Calculations on MnSiF6 [No. 148] with HSE yield a computed min. direct gap of 6.87 eV and a volumetric mass density of 3.16 g cm⁻³. Calculations on ordered Cd2I2.5Cl0.5 [No. 156] with HSE yield a computed min. direct gap of 2.84 eV. With HSE, we obtain for Rb2CaTa2O7 [I4/mmm] a computed min. direct gap of 4.17 eV. With r²SCAN+U, we obtain for Ho2V2O7 [Fd-3m] (remark: 4f levels left out) a computed min. direct gap of 0.75 eV. Calculations on Li4(PO4)F [I-4] with HSE yield a computed min. direct gap of 8.47 eV. With HSE, we obtain for CsPbBr3 [No. 2] a computed min. direct gap of 4.22 eV. With HSE, we obtain for Ca2BiCl [No. 166] a computed min. direct gap of 0.97 eV. With HSE, we obtain for Sr2Ca2SbBr5 [No. 71] a computed min. direct gap of 2.10 eV.